1. ThMg₂Pd₅ (I4/mmm, no. 139): DFT-r2SCAN magnetic moment 0.00 μB/formula unit
2. CeRu₃B₂ (P6/mmm, no. 191): DFT-r2SCAN magnetic moment 0.00 μB/formula unit
3. TiCu3Al2 (P4/mmm): PBEsol+SOC (remark: another spin order may be lower) magnetic moment 0.73 μB/formula unit
4. GdRuGe (Pnma, no. 62): PBE+U magnetic moment 7.25 μB/formula unit
5. Cs12Au2S5 (Imm2): DFT-PBE magnetic moment 0.00 μB/formula unit
6. iron oxyhydroxide (Pnnm, no. 58): DFT-PBE magnetic moment 0.00 μB/formula unit
7. AgCrSSe (R3m, no. 160): DFT-PBE (remark: another spin order may be lower) magnetic moment 3.0 μB/formula unit
8. delta-molybdenum mononitride (P6₃mc, no. 186): HSE06+D3 magnetic moment 0.00 μB/formula unit